First-principles data

HSE06 hybrid DFT gives Sn5SSe3Te in I4mm (on the lattice of Pb5SSe3Te) a calculated minimum direct energy gap of 0.489 eV.

HSE06 hybrid DFT predicts that Li2PuBr6 in P-31m has a calculated monolayer band gap of 2.32 eV.

r2SCAN meta-GGA gives CdBeSe2 in Cm a band gap pressure coefficient of 42.8 meV/GPa, a calculated dE_g/d ln V of -2.66 eV, a calculated direct-gap volume deformation potential a<sub>V</sub> of -2.66 eV and a bulk modulus of 62.2 GPa.

HSEsol gives monoclinic Hf<sub>3</sub>Te<sub>2</sub>SeH<sub>3</sub>I<sub>3</sub> in Cm, #8 a calculated VBM–CBM gap of 2.12 eV.

r2SCAN meta-GGA gives tetragonal Sc<sub>4</sub>NiZn<sub>3</sub> in P4/mmm, #123 (remark: metallic, and in good metals electrons carry most of the heat) a K/G of 1.91, a longitudinal wave speed c<sub>L</sub> of 5.46 km/s, a v<sub>t</sub> of 3.03 km/s, an average sound velocity of 3.38 km/s, a characteristic Debye temperature Θ of 386 K and an amorphous limit of the lattice thermal conductivity of 0.94 W/(m·K).

MS0 predicts that InGaPSb in Pmm2 (+2% biaxial strain in the (100) plane) has an energy relative to the unstrained structure of 8.594 meV atom⁻¹ and an avg. in-plane stress (+ = tension) of 2.485 GPa.

r²SCAN+rVV10 predicts that Cu2MgGeTe4 in I-42m has a magnitude of e²qQ/h at the Mg site of 1.71 MHz, a highest-frequency Mg NQR line of 0.512 MHz, a V<sub>zz</sub>(Ge) of 0.118 ×10²¹ V/m², a (V<sub>xx</sub> − V<sub>yy</sub>)/V<sub>zz</sub> at the Ge site of 0.00, a magnitude of e²qQ/h at the Ge site of 0.560 MHz and a highest-frequency Ge NQR line of 0.093 MHz.

r2SCAN meta-GGA gives cubic Sc<sub>4</sub>O in Pm-3m, #221 a perceptual lightness L* of 75, a CIELAB a* (+ red, − green) of -1, a b* value of 8 and a CIE 1976 a,b chroma of 8.

r2SCAN meta-GGA gives tetragonal YbCr<sub>2</sub>Si<sub>2</sub> in I4/mmm, #139 a wavelength at the reflectance minimum of 440 nm and a reflectivity at the bottom of the spectral dip of 42 %.

r2SCAN meta-GGA gives CrB-type HfAl a Hf a-axis RMS displacement at 298 K of 0.064 Å, a root-mean-square displacement of hafnium atoms along b at 298 K of 0.066 Å, an rms displacement of Hf along c at 298 K of 0.074 Å, an Al a-axis RMS displacement at 298 K of 0.094 Å, a root-mean-square displacement of aluminum atoms along b at 298 K of 0.071 Å and an rms displacement of Al along c at 298 K of 0.065 Å.

r²SCAN+rVV10 with HSE06 band edges gives Mo replacing vanadium in monoclinic vanadium(V) oxide in C2/m, #12 (remark: further charges may be stable) an emission linewidth at 300 K for hole capture by the 0 charge state of 0.48 eV.

r2SCAN meta-GGA predicts that Y2VPt9 in P4/mmm has a stiffness matrix element C<sub>11</sub> of 288 GPa, a stiffness matrix element C<sub>12</sub> of 164 GPa, a stiffness matrix element C<sub>13</sub> of 160 GPa, a stiffness matrix element C<sub>33</sub> of 287 GPa, a stiffness matrix element C<sub>44</sub> of 101 GPa and a stiffness matrix element C<sub>66</sub> of 105 GPa.

r2SCAN meta-GGA gives tetragonal Sr<sub>2</sub>Pd<sub>3</sub>PtZn<sub>4</sub> in P-4m2, #115 a strontium 4d density of states at the Fermi energy per eV per strontium atom of 0.27, a palladium 4d density of states at the Fermi energy per eV per palladium atom of 0.10, a platinum 5d density of states at the Fermi energy per eV per platinum atom of 0.12 and a zinc 3d density of states at the Fermi energy per eV per zinc atom of 0.005.

vdW-DF2 gives Co3PdPt2 in Amm2 (spins ferromagnetic) a magnetic moment of 1.10 μ_B/atom.

HSE06 hybrid DFT predicts that a vacancy on the Se sublattice in rhombohedral Zn<sub>4</sub>Se<sub>3</sub>S in R3m, #160 (Wyck. 3a, frac. coords. 0 0 0.81) (remark: further charges may be stable) has a (2+/0) transition level above the valence band of 1.34 eV, a (2+/0) transition level below the conduction band of 1.13 eV, a (0/2-) transition level above the valence band of 2.40 eV and a (0/2-) transition level below the conduction band of 0.07 eV.

r2SCAN meta-GGA predicts that rhombohedral KSr<sub>3</sub>IrO<sub>6</sub> in R-3c, #167 has a convex hull distance ΔE<sub>hull</sub> of 0.0 meV atom⁻¹, an E<sub>coh</sub> of 5.00 eV/atom, a density ρ of 6.00 g/cm³ and a formation energy E<sub>f</sub> calculated with spin–orbit coupling (SOC) of -2.248 eV/atom.

HSE06 hybrid DFT gives Bi replacing Al in amorphous Al<sub>2</sub>O<sub>3</sub> (remark: this method missed its lab check; a learned potential made the glass; only 3 of 6 sites gave a value) a σ of the vertical level E − E<sub>V</sub> over sites, q = 0 → +1 of 0.17 eV.

r²SCAN+rVV10 predicts that monoclinic C<sub>7</sub>H<sub>13</sub>IO<sub>5</sub> in C2, #5 has an atomic volume of 9.4 Å3/atom.

r2SCAN meta-GGA gives orthorhombic cesium alanate a high-frequency dielectric constant of 2.50, a phonon contribution to the static permittivity of 3.59, a refractive index of 1.58, a birefringence magnitude of 0.004, a sub-gap reflectivity R of 0.051 and an optical polarizability of 9.42 Å³ per formula unit.

r2SCAN meta-GGA gives monoclinic Cu<sub>2</sub>ZnSiTe<sub>3</sub>S in Cm, #8 a maximum thickness-shear-mode (TSM) coupling coefficient k² of 0.2 %, a maximum effective transverse piezoelectric coefficient e<sub>31</sub>,f of 0.13 C/m² and a highest figure of merit for piezoelectric energy harvesting of 0.2 GPa.

HSE06 hybrid DFT gives trigonal Ag<sub>3</sub>CuAl<sub>2</sub> in P3m1, #156 a K<sub>0</sub> of 92 GPa.

r²SCAN+rVV10 with HSE06 band edges gives a Fm-3m HfO<sub>2</sub>(110)/P-4m2 AlInAs<sub>2</sub>(100) [zincblende (110)] heterostructure an E<sub>v</sub>(film) - E<sub>v</sub>(substrate) of -3.79 eV and an E<sub>c</sub>(film) - E<sub>c</sub>(substrate) of 0.246 eV.

HSE06 hybrid DFT predicts that monoclinic (NO)(B<sub>2</sub>F<sub>7</sub>) in P2<sub>1</sub>, #4 has a calculated min. direct gap of 5.08 eV.

r²SCAN+rVV10 gives triclinic NBrCl in P-1, #2 a n(N 2p) per atom summed over filled states of 3.0, an occupied N 2p band centre relative to the VBM of -5.06 eV, a n(Br 4p) per atom summed over filled states of 4.8, an occupied Br 4p band centre relative to the VBM of -1.92 eV, a n(Cl 3p) per atom summed over filled states of 5.0 and an occupied Cl 3p band centre relative to the VBM of -2.86 eV.